Calculated properties

r2SCAN run on NiLi2Si (F-43m) finished: electrical resistivity at 300 K = 7.9 μΩ cm